First-principles data

Boltzmann equation in the hybrid HSE06 predicts that pyrochlore Y2Ge2O7 (space group Fd-3m) (temperature: 300) has an average lattice thermal conductivity at room temperature from the Boltzmann transport equation (HSE06) of 6.33 W m-1 K-1, a HSE06 Boltzmann-transport lattice thermal conductivity κl along the poorest-conducting direction at room temperature of 6.33 W m-1 K-1, a max/min LTC anisotropy at room temperature (DFT-HSE06 + BTE) of 1.00, a mode-averaged relative phonon linewidth ⟨Γ/ω⟩ (HSE06 + BTE, 300 K) of 2.48 % and an off-diagonal fraction κOD/κL at room temperature from phonon Boltzmann transport at the HSE06 level of 9.66 %.